DFT results

Calculations on orthorhombic RhCo₂Zr₆ (Immm, no. 71) with r2SCAN yield a spectral width of the indefinite-permittivity range of 0.00 eV and an average imaginary part of the interband relative permittivity (800–2500 nm) of 47. With r2SCAN+rVV10 with HSE06 band edges, we obtain for a Hf vacancy in tetragonal HfBa₂Se₂S₂ (I4/mmm, no. 139) (optimal growth conditions for forming the defect) (remark: further charges may be stable) a formation energy in the +2 charge state with the Fermi level at the valence band maximum of 0.76 eV, a formation energy in the 0 charge state with the Fermi level at the valence band maximum of 2.29 eV, a formation energy in the -1 charge state with the Fermi level at the valence band maximum of 4.02 eV, a formation energy in the -2 charge state with the Fermi level at the valence band maximum of 4.89 eV, a formation energy in the -3 charge state with the Fermi level at the valence band maximum of 6.02 eV and a formation energy in the -4 charge state with the Fermi level at the valence band maximum of 7.21 eV. With r2SCAN+rVV10, we obtain for monoclinic InLaSe₃ (C2/m, no. 12) a total magnetic moment per atom of 0.0 Bohr magnetons per atom. Calculations on orthorhombic AlWNb (Imma, no. 74) with PBEsol+DMFT yield a highest long-lived on-site d-electron moment in the paramagnetic (PM) phase of 0.134 μB, an instantaneous d-shell moment (maximum over sites) of 1.744 μB and a mass enhancement m*/m of 1.071. With r2SCAN with HSE06 band edges, we obtain for Ta substituting for Y in YAG (Al₅Y₃O₁₂) (Ia3̄d, no. 230) (optimal growth conditions for forming the defect) a ΔHf (EF = E_VBM + Eg/2) of 0.10 eV. Calculations on Sc4Pt7Si2 (Pbam) with r2SCAN yield a formation enthalpy of -1.3 eV atom⁻¹. With r2SCAN+rVV10 with HSE06 band edges, we obtain for a H interstitial in monoclinic Ti₃Pb₂O₈ (C2/m, no. 12) (optimal growth conditions for forming the defect) a formation energy in the +1 charge state with the Fermi level at the valence band maximum of -0.81 eV and a formation energy in the -1 charge state with the Fermi level at the valence band maximum of 3.85 eV. Calculations on C17H20O2 (P-1) with r2SCAN+rVV10 yield a ⟨q_Bader⟩(C) of 0.12 e, a ⟨q_Bader⟩(H) of 0.02 e and a ⟨q_Bader⟩(O) of -1.19 e.